Calculated properties

| Crystal | Symmetry | Case | Functional | Result |
|---|---|---|---|---|
| GaAl2N3 | I-4m2 | - | PET-OMAD-S (machine-learned potential) | wavenumber of the lowest-lying optical phonon at the Brillouin zone centre (negative if imaginary) 203.8 cm⁻¹; orientation-averaged linear thermal expansion coefficient α_L(300 K) 3.487 10⁻⁶/K; macroscopic Grüneisen parameter at 300 K 0.794; constant-pressure heat capacity (Cp) at 300 K 97.80 J/(mol K); entropy S at T = 298.15 K 76.02 J/(mol K) |
| tetragonal Ru2TiHf | P4/mmm | - | PBEsol, harmonic, at constant volume | harmonic C_v(298 K) from PBEsol 93.2 J/(mol K) |
| cubic Pb3CaTe4 | Pm-3m | - | PET-OMAD-S (machine-learned potential) | orientation-averaged linear thermal expansion coefficient α_L(300 K) 21.08 10⁻⁶/K; macroscopic Grüneisen parameter at 300 K 2.098; constant-pressure heat capacity (Cp) at 300 K 204.56 J/(mol K); entropy S at T = 298.15 K 416.72 J/(mol K) |
| AlB2-type YB2 | - | at a pressure of 12 GPa | PBEsol | entropy S at T = 298.15 K 42.54 J/(mol K) |